{"formula": "Al1 Ga1 Te3", "sg": "Cc, monoclinic", "xc": "PET-OMat-S (machine-learned potential)", "unit cell volume [Å³]": 665.6, "number of atoms in the cell": 20}
{"formula": "MgHgZn2Se4", "sg": "I-4", "xc": "r2SCAN", "conventional cell volume [Å³]": 402.2, "number of formula units Z": 2}
{"formula": "Cu4 La1 Rh2", "sg": "I4/mmm, tetragonal", "xc": "r2SCAN+SOC", "volume of the conventional unit cell [Å³]": 212.1, "number of formula units Z": 2}
{"formula": "fergusonite lutetium tantalate", "sg": "C2/c, monoclinic", "xc": "WC", "volume of the unit cell [Å³]": 281.2, "number of formula units Z": 4}
{"formula": "Ge1 Lu1 Nb1 O8 Si1", "sg": "I-4m2, tetragonal", "xc": "SevenNet-l3i5 (machine-learned potential)", "unit-cell volume [Å³]": 277.3, "number of atoms in the cell": 24}
{"formula": "Mo1 W4", "sg": "C2/m, monoclinic", "xc": "BLYP", "cell volume V (10 atoms) [Å³]": 166.4}
{"formula": "beta-SrCN2", "sg": "R-3m", "xc": "PBEsol", "conventional cell volume (hexagonal axes, 12 atoms) [Å³]": 202.3}
{"formula": "TiAl2NbCo8", "sg": "P3m1", "xc": "PBEsol", "unit cell volume [Å³]": 140.5, "number of atoms in the cell": 12}
{"formula": "thulium(III) sulfide", "sg": "Pnma, orthorhombic", "xc": "HSE06", "unit cell volume (Z = 4) [Å³]": 411.0, "volume per atom [Å³]": 20.55}
{"formula": "Pd1 V6", "sg": "R-3, rhombohedral", "xc": "PBE", "unit-cell volume (hexagonal axes, 21 atoms) [Å³]": 293.6}
{"formula": "Al2 In1 N2 Sb1", "sg": "Cm, monoclinic", "xc": "r2SCAN+SOC", "volume of the unit cell (12 atoms) [Å³]": 218.9, "volume per atom [Å³]": 18.24}
{"formula": "Mg1 Pb2 Se5 Sn2", "sg": "Imm2, orthorhombic", "xc": "TM", "volume of the unit cell (20 atoms) [Å³]": 527.2}